First-principles data

We ran DFT (r2SCAN) on the (11-2) surface plane of monoclinic Ni7Ir3 in C2/m (remark: on (11−2), O next to Ni, H to Ir and Ni) and found that its dissociative chemisorption energy of H2O with fragments on neighbouring sites at the r²SCAN level is -1.04 eV.
We ran DFT (r2SCAN) on the (001) surface plane of tetragonal Mo5OsGaSi in P4mm (remark: on the Si side of (001), next to Si) and found that its dissociative chemisorption energy of H2O with fragments on neighbouring sites at the r²SCAN level is -2.79 eV.
We ran DFT (r2SCAN) on the (001) surface plane of orthorhombic ThNi2In in Pmma (remark: on (001), next to In and Th) and found that its dissociative chemisorption energy of H2O with fragments on neighbouring sites at the r²SCAN level is -1.36 eV.